First-principles data

crystal; symmetry; system; method; ħω_p (Drude) [eV]
FeGa₂Mn; I4/mmm; -; r²SCAN+rVV10, from the optical spectrum; 3.31
beta-Nb2N; P-31m; -; r²SCAN+rVV10, from the optical spectrum; 3.92
CRe₈W; Pmn2₁; wavelength: 633, thickness: 10; r²SCAN, from the optical spectrum; 4.62
KN₂O₂Sc₂Zr; R3̄m; -; r²SCAN+rVV10, from the optical spectrum; 3.54
Hf₅N₈Sc₂; I4/mmm; -; r²SCAN, from the optical spectrum; 5.09
Zr8C4N3; C2/m; -; r²SCAN+rVV10, from the optical spectrum; 3.59